Calculated properties

Pd6BeSb2 (space group P-62m); r2SCAN; principal component of the electric field gradient at the beryllium site: -0.10 ×10²¹ V/m²; electric field gradient asymmetry η at the beryllium nucleus: 0.00; abs(C_Q) for Be: 0.132 MHz; Be NQR frequency ν_NQR (highest line): 0.066 MHz; principal component of the electric field gradient at the antimony site: 11.0 ×10²¹ V/m²; electric field gradient asymmetry η at the antimony nucleus: 0.00